Calculated properties

Compound  Symmetry  Functional  Partial DOS of La 5d states at EF per eV and La atom  Partial DOS of La 4f states at EF per eV and La atom  Partial DOS of Ni 3d states at EF per eV and Ni atom  Partial DOS of Al 3p states at EF per eV and Al atom
La2Ni6Al  P-3m1  r²SCAN  0.24  0.035  0.23  0.26